First-principles data

| compound | space group | theory | mean phonon frequency (Sr) [cm-1] | mean phonon frequency (Cd) [cm-1] | mean phonon frequency (Sb) [cm-1] |
|---|---|---|---|---|---|
| SrCd2Sb2 | #164 | r²SCAN+rVV10 | 100 | 87 | 108 |